Computed values

triclinic C18H10Se4 [#2], constrained to the C18H10Te4 lattice / LDA / calculated smallest direct gap: 0.434 eV
cubic Au3NaTe4Ti [#215] / WC / calculated smallest direct gap: 0.975 eV
Cu2InScO4 [C2/m], on the lattice of Cu2InAlO4 / HSE06 / calculated smallest direct gap: 3.138 eV
triclinic Ag3AuO8Zn2 [#2], constrained to the Ag3AuCd2O8 lattice / evGW0@r²SCAN / calculated smallest direct gap: 2.305 eV
rhombohedral InN2Sc [#166], external pressure of 5 GPa / mBJ / calculated smallest direct gap: 3.692 eV
Al5As3Se3 [Pmm2] / r²SCAN / calculated smallest direct gap: 1.666 eV
orthorhombic AsGaO4 [#65] / PBEsol / calculated smallest direct gap: 0.757 eV
monoclinic Au5Ba2S6Y [#12] / optB88-vdW / calculated smallest direct gap: 0.940 eV
orthorhombic Hf3O8Pb [#71], -1% biaxial strain parallel to (001) / HSE12 / calculated smallest direct gap: 3.620 eV
wadsleyite (Mg2SiO4) [Imma] / HSE06 / calculated smallest direct gap: 6.665 eV [experiment: Mg2SiO4 (forsterite, Pnma): band gap = 7.8 eV]
monoclinic Ca3PbSn2Te6 [#12], (001) biaxial strain, ε∥ = +1%, ε⊥ = 0 / r²SCAN / calculated smallest direct gap: 0.712 eV
LaFCl2 [R3m], +1.5% uniaxial strain along [1-100] / rSCAN / calculated smallest direct gap: 4.820 eV